Simulation summary

When ScTiCuZn (F-43m, No. 216) is calculated with DFT-r2SCAN, the slope of ln(magnetic moment) vs. ln(volume) is 0.34 and the bulk modulus under hydrostatic loading is 103 GPa.